DFT results

film of Ni$_{3}$Sn$_{4}$(100) [C2/m] on LaB$_{6}$(111) [Pm$\bar{3}$m] | r2SCAN+rVV10 | work of separation 2.10 J/m² | shortest distance across 1.94 Å | contact potential 0.624 eV
film of ScB$_{2}$(11$\bar{2}$0) [P6/mmm] on PtS(101) [P4$_{2}$/mmc] | r2SCAN+rVV10 (remark: this method failed a lab check: work of separation) | work of separation 2.69 J/m²
film of GaPO$_{4}$(0001) [P3$_{1}$21] on BaAgSb(0001) [P6$_{3}$/mmc] | r2SCAN+rVV10 | work of separation 2.28 J/m² | shortest distance across 2.56 Å | interface dipole 4.58 eV
I4/mmm In(101) on P21/c As2Se3(010) | r2SCAN+rVV10 (remark: this method failed a lab check: work of separation) | work of separation 0.45 J/m²
film of TaRu(110) [P4/mmm] on Cu(100) [Fm$\bar{3}$m], fit 3 | r2SCAN+rVV10 | work of separation 4.07 J/m² | shortest distance across 2.46 Å | contact potential 0.0834 eV
TiSi2 (021) (Cmcm) deposited on orthorhombic LaCrO3 (001) | r2SCAN+rVV10 (remark: this method failed a lab check: work of separation) | work of separation 1.61 J/m²
C2/c Nb2O5(100) on R-3m RbHoSe2(10-14) | r2SCAN+rVV10 | work of separation 0.69 J/m² | shortest distance across 2.27 Å | interface dipole 0.43 eV
film of Ge$_{2}$Sb$_{2}$Te$_{5}$(0001) [P$\bar{3}$m1] on Cs$_{2}$GeF$_{6}$(111) [Fm$\bar{3}$m] | r2SCAN+rVV10 | work of separation 0.17 J/m² | shortest distance across 3.62 Å | interface dipole 0.38 eV